Computed values

| formula | space group | system | functional | remark | formation energy with Fermi level in mid gap [eV] |
|---|---|---|---|---|---|
| CdSbS2Cl | Pnma | O on Cl's site, in the growth that favours it most | r2SCAN with HSE06 band edges | further charges may be stable | 1.28 |